{"formula": "Cs1 O8 P2 Sb1", "sg": "R3̄, no. 148", "xc": "DFT (r2SCAN)", "conduction-band density-of-states effective mass [mₑ]": 1.1, "300 K effective density of conduction-band states NC [cm⁻³]": 2.9e+19, "energy separation to the next conduction band [eV]": 3.04, "effective hole mass [mₑ]": 3.8, "valence band DOS mass [mₑ]": 7.1, "valence band effective density of states Nv at 300 K [cm⁻³]": 4.8e+20}
{"formula": "Ca1 Ge2 La1 Pt1", "sg": "C2/m, no. 12", "xc": "DFT (r2SCAN)", "CIE L*": 71, "CIE 1976 a* coordinate": 1, "CIELAB b* (+ yellow, − blue)": 1, "CIELAB chroma C*": 1}
{"formula": "F3 Pb1", "sg": "Fm3̄m, no. 225", "xc": "DFT (LDA)", "calculated band gap [eV]": 2.0}
{"formula": "HfTiSi4C6", "sg": "Cm", "xc": "DFT (r2SCAN)", "directionally averaged hole effective mass (harmonic mean) [mₑ]": 1.041, "median photon energy of the optical transitions [eV]": 4.960}